First-principles data

Task: estimate the r2SCAN meta-GGA result for AuRh$_{7}$ in Fm$\bar{3}$m (+1.2% [110] uniaxial strain).
Answer: crystallographic density D$_{x}$ 13.37 g cm⁻³, mean nearest-neighbour (NN) spacing 2.712 Å, shortest bond length from Rh to its first coordination sphere 2.712 Å, d$_{max}$ from Rh to its first coordination shell 2.749 Å and strain averaged over the two transverse directions -0.343 %

Q: What does r2SCAN meta-GGA give for Zr$_{5}$Co$_{4}$Pt in P4/mmm?
A: The maximum integrated spin magnetization within an atomic sphere is 1.61 Bohr magnetons.

Q: What does r²SCAN+rVV10 shifted to the HSE06 gap give for ordered Cs$_{0.5}$Rb$_{0.5}$YS$_{2}$ in P$\bar{6}$m2?
A: The photon energy at which the direct absorption coefficient reaches 1 μm⁻¹ is 3.91 eV, the computed blueshift of the absorption onset from the bandgap is 0.69 eV, the photon energy at which the direct absorption coefficient reaches 10 μm⁻¹ is 4.00 eV, the α at 589 nm (direct transitions only) is 0.00 per μm and the theoretical maximum power conversion efficiency of a 0.5 μm thick solar cell from direct absorption is 0.1 %.

Task: estimate the r²SCAN+rVV10 result for LiIrGe4 in I4/mcm.
Answer: elongation ratio of the Wulff shape 1, flatness of the crystal's equilibrium form 1.05, largest {hkl} Wulff area fraction 24 %, average surface energy γ$_{avg}$ of the Wulff particle 1.10 J/m^2, formation energy ΔE$_{f}$ for a 5 nm crystallite -0.120 eV atom⁻¹ and sphericity of the Wulff shape 0.95